rhombohedral YB (yttrium boride) (R-3m, #166), (01-18)-oriented surface by r2SCAN+D4 => surface energy per unit area 1.3 J/m2
orthorhombic Sc2S3 (scandium sulfide) (Fddd, #70), +2.4% biaxial strain in the (001) plane, other dimensions held by r2SCAN+D3(BJ) => reciprocal of the direction-averaged inverse hole effective mass 0.458 m₀, energy relative to the unstrained structure 10.91 meV/atom, average of the two in-plane principal stresses (tension taken as positive) 3.298 GPa